tetragonal tantalum trialuminide (TaAl3) in No. 123 by GGA-PBEsol → lowest optical phonon at the zone centre (negative if imaginary) 79.85 cm⁻¹, mean linear thermal expansion coefficient at 300 K 11.97 10⁻⁶/K, thermal expansion coefficient across the c axis at 300 K 11.77 10⁻⁶/K, thermal expansion coefficient along the c axis at 300 K 12.39 10⁻⁶/K, mean Grüneisen parameter at 300 K 1.749, heat capacity at constant pressure at 300 K 93.88 J/(mol K); vs experiment: TaAl3 (I4/mmm): linear thermal expansion coefficient 11.7 10⁻⁶/K